DFT results

rock-salt ZrN (space group Fm-3m) by PET-OMat-S (machine-learned potential) → unit-cell volume (Z = 4) 97.07 Å³, volume per atom 12.13 Å³
Sc3NiAl5 (space group P-62m) by LDA → cell volume V 151.5 Å³, number of atoms in the cell 9, volume per atom 16.84 Å³
Cd2P3I (space group C2/c) by PET-OMAD-S+D3(BJ) (machine-learned potential) → cell volume 534.2 Å³, number of atoms in the cell 24
CaTiPt2Al (space group I-4m2) by r2SCAN → cell volume V (Z = 2) 192.6 Å³